First-principles data

TlPuCl6 (R-3, #148) was studied in r2SCAN+rVV10, where its E_above_hull equals 102 meV per atom, its crystal binding energy relative to isolated atoms equals 3.38 eV atom⁻¹, its crystal density equals 4.50 g/cm^3 and its formation energy with SOC equals -1.651 eV atom⁻¹. Within r2SCAN with HSE06 band edges, Au3In in contact with AlGaAs2 (001) (remark: this method failed its lab check) is found to have a Schottky barrier Φn of 1.08 eV and a Schottky barrier Φp of 0.66 eV. RbBaP (F-43m) was studied in r2SCAN meta-GGA, where its a-axis length equals 7.786 Å, its crystal density equals 3.572 g/cm^3 and its mean distance to the closest neighbouring atom equals 3.371 Å. Rb4AgPu3S8 (R-3m, #166) was studied in r2SCAN+rVV10, where its magnetization equals 0.35 T and its degree of spin polarisation at the Fermi energy equals 100 %. rhombohedral Bi (0001) on a cubic C (111) substrate was studied in r2SCAN+rVV10 (remark: this method failed a lab check: work of separation), where its work of interfacial separation equals 0.837 J m⁻². Ga4AlP2As3 (Imm2) was studied in HSE12s, where its calculated VBM–CBM gap equals 2.00 eV. Mg2Zn2S3Se (R3m, #160) was studied in PBEsol+D3, where its harmonic average of the effective mass of holes over crystal directions equals 0.583 m₀. Within r2SCAN meta-GGA, Mg2ZnSeS2 (Cmc21, #36) (T = 600 K) is found to have a phonon frequency below which 50% of the heat is carried of 45 cm^-1 and a phonon frequency below which 90% of the heat is carried of 141 cm^-1. orthorhombic TiSi (001) on a hexagonal VP (10-10) substrate was studied in r2SCAN+rVV10, where its work of interfacial separation equals 2.25 J m⁻², its closest atomic contact across the interface equals 2.20 Å and its contact potential difference V_CPD equals -0.916 eV. Within r2SCAN meta-GGA, Ta4AuSiC2 (P-6m2, #187) is found to have a density of states at the Fermi level of 0.37 per eV per atom. FrTiBr3 (C2/m, #12) was studied in r2SCAN+U+rVV10, where its band gap pressure coefficient equals -72.6 meV/GPa, its calculated band gap volume deformation potential equals 1.32 eV, its calculated volume deformation potential of the minimum direct band gap equals 1.28 eV, its relative change in magnetic moment per unit volumetric strain, (dM/M)/(dV/V) equals 0.02 and its bulk modulus B equals 18.2 GPa. Within r2SCAN+rVV10, cubic ScAl3 (100) on a tetragonal FePt (001) substrate is found to have a work of interfacial separation of 4.21 J m⁻², a closest atomic contact across the interface of 2.41 Å and a contact potential difference V_CPD of -0.774 eV. The (110) surface of Fe5Ni (Cmmm) was studied in r2SCAN meta-GGA, where its surface energy per unit area equals 2.60 J m⁻². Within r2SCAN+rVV10 with HSE06 band edges, a S substitutional on F in C8H4F3N (P21/c, #14) (4e site (0.2, 0.61, 0.25)) is found to have a charge-state transition level (0/+) referenced to the VBM of 1.27 eV, a charge-state transition level (0/+) under the CBM of 3.50 eV, a charge-state transition level (−/0) referenced to the VBM of 2.76 eV and a charge-state transition level (−/0) under the CBM of 2.01 eV. TiRh5 (Cmmm, #65) (at a pressure of 10 GPa) was studied in HSE06 hybrid DFT, where its density of states within about 0.2 eV of the Fermi energy equals 0.640 states/eV per atom. Ba2CoUO6 (Fm-3m, #225) was studied in r2SCAN+U, where its largest site-resolved magnetic moment equals 2.61 Bohr magnetons, its magnetization equals 0.00 T and its energetic preference for ferromagnetism over the lowest-lying alternative ordering equals -1 meV per magnetic atom. Within DFT (PBEsol), FrPdO2 (Cmcm, #63) (remark: without LO-TO splitting) is found to have a highest-frequency Γ mode without LO–TO splitting of 606 cm^-1. Within r2SCAN meta-GGA, HfNiCuIn (P-3m1, #164) is found to have a B0 of 142 GPa. Within r2SCAN meta-GGA, BaY2Zn6 (P6/mmm, #191) is found to have a spectral width of the hyperbolic regime of 0.00 eV and an average imaginary part of the interband relative permittivity (800–2500 nm) of 39. Zr2Co3Cu (P63/mmc, #194) was studied in r2SCAN meta-GGA, where its ⟨μ_spin(Co)⟩ including induced moments equals 1.14 Bohr magnetons. Within GW (G0W0 from r2SCAN), SrW2O6 (C2/m, #12) is found to have a calculated VBM–CBM gap of 1.69 eV. BaY2Si3O10 (P21/m, #11) (T = 300 K) was studied in r2SCAN meta-GGA, where its median heat-carrier MFP equals 25 nm, its v_median of heat-carrying phonons equals 2.7 km/s and its median phonon lifetime (heat-carrying modes) equals 10 ps. ScIn2VO6 (R3, #146) (T = 300 K) was studied in r2SCAN+U, where its a-axis lattice thermal conductivity equals 6.2 W/m-K, its κL along b equals 6.2 W/m-K and its lattice thermal conductivity along [001] equals 6.4 W/m-K. Within r2SCAN meta-GGA, Mg4NiRh (P4/mmm) is found to have a calculated VBM–CBM gap of 0.00 eV.